Simulation summary

formula & symmetry & system & functional & remark & result \\
\hline
lithium tantalate & R3c & interstitial Pd (Pd_i) diffusion, rhombohedral, neutral charge state & r2SCAN meta-GGA & In r2SCAN a form with the displaced host atom further from the guest, or the host further rearranged, lies up to 0.4 eV below the lowest compact form & migration barrier (within the (0 0 1) plane) 0.49 eV; upper bound on the migration barrier (in all three dimensions) 0.67 eV \\
lanthanum tritelluride & Cmcm & migration of the La vacancy, path: the easiest & r2SCAN+rVV10 on a learned potential's paths & - & migration barrier 2.25 eV \\
gallium nitride & - & interstitial Zr (Zr_i) diffusion, wurtzite, 4+ charge state & HSE06 hybrid DFT & In r2SCAN a form with the displaced host atom further from the guest, or the host further rearranged, lies up to 0.2 eV below the lowest compact form; this method missed its lab check & migration barrier (within the (0 0 1) plane) 1.50 eV \\
La3Si2 & P4/mbm & interstitial La (La_i) diffusion, path: the easiest & r2SCAN on a learned potential's paths & - & migration barrier 0.14 eV \\
W & Im-3m & Sn migration by the vacancy mechanism, bcc, on W's site, paired with a vacancy of W & r2SCAN meta-GGA & - & migration barrier (in all three dimensions) 2.41 eV; top of the highest hop in which the guest moves 0.55 eV; activation energy of diffusion 5.16 eV; vacancy formation energy 3.67 eV; solute-vacancy binding energy (positive if they attract) 0.92 eV \\
molybdenum disulfide & - & interstitial H (H_i) diffusion, bulk 2H, 1+ charge state & RPA+ on HSE06's orbitals & The program warned of gap_may_close; this method missed its lab check & migration barrier (within the (0 0 1) plane) 0.30 eV \\
gallium oxide & - & interstitial Pt (Pt_i) diffusion, β-phase, 2+ charge state & RPA+ on HSE06's orbitals & this method missed its lab check & migration barrier (along [0 1 0]) 1.41 eV \\
alumina & - & migration of the O vacancy, θ-phase, 2+ charge state & CCSD(T) embedded in RPA+ & not checked against measurements & migration barrier (one hop, over the shortest distance, 2.54 Å) 1.90 eV \\
boron arsenide & F-43m & migration of the La_B–V_B pair, zinc-blende, 3- charge state & HSE06 hybrid DFT & - & migration barrier (in all three dimensions) 3.37 eV \\
gallium arsenide & F-43m & interstitial Ar (Ar_i) diffusion, zinc-blende, neutral charge state & r2SCAN meta-GGA & - & migration barrier (in all three dimensions) 1.03 eV \\
BaZrWO6 & P-31c & migration of the Ba vacancy, ion charge: 2, path: the easiest & r2SCAN on a learned potential's paths & - & migration barrier 1.92 eV \\
aluminum arsenide & - & migration of the Si_Al–V_Al pair, zinc-blende, 2- charge state & r2SCAN meta-GGA & this method missed its lab check & migration barrier (in all three dimensions) 2.36 eV \\
calcium fluoride & - & interstitial H (H_i) diffusion, fluorite-type, 1+ charge state & RPA+ on r2SCAN's orbitals & this method missed its lab check & migration barrier (in all three dimensions) 0.44 eV \\
beryllium oxide & P63mc & migration of the Ga_Be–V_Be pair, wurtzite, 1- charge state & HSE06 hybrid DFT & - & migration barrier (within the (0 0 1) plane) 1.80 eV; top of the highest hop in which the guest moves 0.70 eV \\
luzonite Ga0.75Al0.25As & - & interstitial Al (Al_i) diffusion, ion charge: 3, path: the easiest & r2SCAN on a learned potential's paths & - & migration barrier 0.97 eV \\
LaRhC2 & P41 & migration of the La vacancy, path: the easiest & r2SCAN on a learned potential's paths & - & migration barrier 1.83 eV \\
strontium oxide & - & migration of the Sr vacancy, rock-salt, 2- charge state & RPA+ on r2SCAN's orbitals & not checked against measurements & migration barrier (one hop, over the shortest distance, 3.65 Å) 1.94 eV \\
YAG & Ia-3d & interstitial Fe (Fe_i) diffusion, garnet, 3+ charge state, unpaired electrons: 5 & HSE06 hybrid DFT & - & migration barrier (in all three dimensions) 0.90 eV \\
In2O3 & Ia-3 & Hf migration by the vacancy mechanism, bixbyite, on In's site, paired with a vacancy of In, charge -2 & HSE06 hybrid DFT & - & migration barrier (in all three dimensions) 3.07 eV; top of the highest hop in which the guest moves 3.07 eV \\
ordered ZnTe0.125Se0.875 & F-43m & interstitial Zn (Zn_i) diffusion, ion charge: 2, path: the easiest & r2SCAN on a learned potential's paths & - & migration barrier 0.53 eV \\
potassium sulfide & - & migration of the K vacancy, antifluorite, 1- charge state & CCSD(T) embedded in RPA+ & not checked against measurements & migration barrier (one hop, over the shortest distance, 3.70 Å) 0.30 eV \\
ordered In0.5Ga0.5As & P-4m2 & migration of the Te_As–V_As pair, ordered zinc-blende, 2+ charge state & r2SCAN meta-GGA & The guest and the vacancy have formal charges of one sign, so they may repel, and be kept together only by the definition; In r2SCAN, at the highest saddle, a mostly filled level lies 0.22 eV above the host's conduction edge, so with that method's gap the defect may not hold this charge there & migration barrier (within the (0 0 1) plane) 2.53 eV; upper bound on the migration barrier (in all three dimensions) 2.72 eV \\
silicon & - & interstitial As (As_i) diffusion, diamond-cubic, 1+ charge state & RPA+ on HSE06's orbitals & In r2SCAN a form with the displaced host atom further from the guest, or the host further rearranged, lies up to 0.1 eV below the lowest compact form; In this method r2SCAN's two structures are level within 0.03 eV, so they probably aren't its own minimum and saddle, and its own barrier may be higher & migration barrier (in all three dimensions) 0.00 eV \\
zinc telluride & - & interstitial Cu (Cu_i) diffusion, zinc-blende, 1+ charge state & RPA+ on r2SCAN's orbitals & this method missed its lab check & migration barrier (in all three dimensions) 0.22 eV \\
boron nitride & F-43m & migration of the Y_B–V_B pair, zinc-blende, 3- charge state & r2SCAN meta-GGA & - & migration barrier (in all three dimensions) 4.83 eV \\
tungsten diselenide & - & interstitial Si (Si_i) diffusion, bulk 2H, neutral charge state & HSE06 hybrid DFT & this method missed its lab check & migration barrier (within the (0 0 1) plane) 1.68 eV \\
disilicon dinitride oxide & - & interstitial Cl (Cl_i) diffusion, orthorhombic, 1- charge state & HSE06 hybrid DFT & this method missed its lab check & migration barrier (along [0 0 1]) 0.58 eV \\
tungsten disulfide & - & interstitial H (H_i) diffusion, bulk 2H, 1- charge state & RPA+ on HSE06's orbitals & r2SCAN's barrier changed by -0.10 eV from the smaller supercell to the larger, so it may not be converged in the cell's size; The program warned of gap_may_close; this method missed its lab check & migration barrier (within the (0 0 1) plane) 0.46 eV \\
Sm2O2(CN2) & P-3m1 & O migration by the vacancy mechanism, charge: -2, path: the easiest & HSE06 on a learned potential's paths & - & migration barrier 0.61 eV \\
germanium dioxide & P3121 & interstitial He (He_i) diffusion, α-quartz, neutral charge state & HSE06 hybrid DFT & - & migration barrier (along [0 0 1]) 0.15 eV \\
SiC & - & In migration by the interstitial mechanism, 3C, charge +3 & HSE06 hybrid DFT & this method missed its lab check & migration barrier (in all three dimensions) 3.70 eV \\
silica & - & interstitial Li (Li_i) diffusion, α-quartz, 1+ charge state & RPA+ on HSE06's orbitals & this method missed its lab check & migration barrier (along [0 0 1]) 0.15 eV \\